DFT results

Compound & Symmetry & Method & Remark & Result \\
\hline
MgZn & Pm-3m, no. 221 & DFT (PBEsol) & - & volume of the unit cell 34.56 Å³; number of formula units Z 1; volume per atom 17.28 Å³ \\
Hg9O & R-3m, no. 166 & r²SCAN+rVV10 & - & volume of the unit cell (hexagonal axes, 60 atoms) 1423 Å³ \\
RhPd & P-6m2, no. 187 & DFT (r2SCAN) & doubtful: a missing or small moment may come from starting with too little spin, or none & volume of the unit cell (Z = 1) 28.70 Å³ \\
Ti3Nb2Ge3 & P63/mcm, no. 193 & DFT (r2SCAN) & - & volume of the unit cell (Z = 2) 268.0 Å³ \\
AuCuGa2O4 & P-6m2 & MACE-MPA-0 (machine-learned potential) & - & volume of the unit cell (8 atoms) 96.62 Å³ \\
HfZrN2 & P4/mmm, no. 123 & DFT (PBEsol) & - & volume of the unit cell 46.25 Å³; number of formula units Z 1 \\
Sr3Y4O9 & R3 & DFT (PBEsol) & - & volume of the unit cell (hexagonal axes, Z = 3) 760.4 Å³ \\
NaSrIn3P4 & P-43m & RPBE+D3 & - & volume of the unit cell 252.8 Å³; number of atoms in the cell 9; volume per atom 28.09 Å³ \\
VMo2C2 & R-3m, no. 166 & hybrid DFT (HSE06) & - & volume of the unit cell (hexagonal axes) 161.7 Å³; number of atoms in the cell 15 \\
MnGeAsO & P4/nmm, no. 129 & r²SCAN+rVV10 & - & volume of the unit cell 132.0 Å³; number of atoms in the cell 8 \\
Al3BN2P2 & P-4m2, no. 115 & DFT (PBEsol) & - & volume of the unit cell 102.7 Å³; number of atoms in the cell 8 \\
CaSiN2 & I-42d, no. 122 & SCAN+rVV10 & - & volume of the unit cell (Z = 4) 190.3 Å³ \\